Computed values

r2SCAN run on Na₂ScReO₆ (#148) finished: E above hull = 35 meV atom⁻¹, cohesive energy per atom = 5.48 eV/atom, crystal density = 5.29 g/cc, ΔHf (incl. SOC) = -2.394 eV/atom
r²SCAN+rVV10 run on Ag3HfS4 (P-43m) (remark: metallic, and in good metals electrons carry most of the heat) finished: ratio of bulk to shear moduli (K/G) = 3.21, speed of longitudinal sound waves = 2.82 km s⁻¹, transverse sound velocity = 1.32 km s⁻¹, mean acoustic wave velocity = 1.49 km s⁻¹, characteristic Debye temperature Θ = 147 K, minimum lattice thermal conductivity κ_min = 0.33 W m-1 K-1
r²SCAN+rVV10 run on CsNb₂PS₁₀ (#7) finished: energy offset between the first and second valence bands = 0.00 eV
TASK run on ordered Hf₀.₅Zr₀.₅GeO₄ (#111) finished: threshold energy for strong absorption (10 per micrometer) = 5.025 eV, reflectivity at 589 nm = 12.89 %, real part of the complex refractive index at 589 nm = 2.121, extinction coefficient at 589 nm = 0.000, real part of the complex refractive index at 193 nm = 2.573, extinction coefficient at 193 nm = 0.512
r2SCAN run on Sr₂MgIr₄Sb₃ (#21), Pt-for-Ir substitution (site 1 of 3), 1 in 12 finished: substitutional energy = -0.3 eV
r2SCAN run on LaRuGeN (#129) finished: K0 = 143 GPa
r2SCAN run on AuGaCr4S8 (F-43m) finished: 5d orbital population per Au atom (occupied states) = 9.5, centroid of the occupied Au 5d PDOS (E_VBM = 0) = -3.34 eV, 4s orbital population per Ga atom (occupied states) = 1.0, centroid of the occupied Ga 4s PDOS (E_VBM = 0) = -8.28 eV, 4p orbital population per Ga atom (occupied states) = 1.6, 3d orbital population per Cr atom (occupied states) = 4.7
r2SCAN run on ordered Na₁.₅Li₀.₅SnO₃ (#12) finished: electron effective mass along a = 0.35 m0, electron effective mass along b = 0.36 m0, out-of-plane (⊥ ab) electron effective mass m* = 0.42 m0